Simulation summary

| compound | space group | method | result |
|---|---|---|---|
| MgS | R3m | DFT (r2SCAN) | conventional cell volume (hexagonal axes) 408.4 Å³; number of formula units Z 9; volume per atom 22.69 Å³ |
| Suzuki-type Li₆CoCl₈ | - | DFT (r2SCAN) | unit cell volume 1067 Å³; number of atoms in the cell 60; volume per atom 17.78 Å³ |
| Tl3FeF6 | P21/c | r2SCAN+U | unit cell volume (Z = 2) 367.4 Å³; volume per atom 18.37 Å³ |
| Na₂Sn₄O₉ | No. 165 | DFT (r2SCAN) | conventional cell volume (30 atoms) 369.9 Å³ |
| CuZnS2 | C2/m | PET-OMat-S (machine-learned potential) | cell volume (Z = 2) 136.5 Å³ |
| MgHgS2 | Pmc21 | AM05 | volume of the conventional unit cell 195.7 Å³; number of formula units Z 2 |
| CdV2O4 | Fd-3m | DFT (r2SCAN) | unit-cell volume (56 atoms) 655.2 Å³ |
| SrHBr | P4/nmm | DFT (r2SCAN) | unit cell volume 130.9 Å³; number of formula units Z 2; volume per atom 21.81 Å³ |
| CoNi2Ga3 | P4/mmm | DFT (r2SCAN) | unit cell volume 70.73 Å³; number of atoms in the cell 6 |
| Na₇TaAs₄ | No. 215 | r2SCAN+rVV10 | unit cell volume 303.1 Å³; number of formula units Z 1 |
| C₄H₆O₂Se₂ | No. 2 | rVV10 | volume of the conventional unit cell (Z = 2) 319.4 Å³; volume per atom 11.41 Å³ |
| Pb₂SnS₂Te | No. 164 | DFT (LDA) | volume of the conventional unit cell (6 atoms) 158.5 Å³; volume per atom 26.42 Å³ |